Simulation summary

r2SCAN predicts that InAlSiO4 (Pna21) has a cell volume (Z = 4) of 425.0 Å³. PBE predicts that La1 O1 P1 Ru1 (P4/nmm) has a cell volume (8 atoms) of 140.6 Å³ and a volume per atom of 17.57 Å³.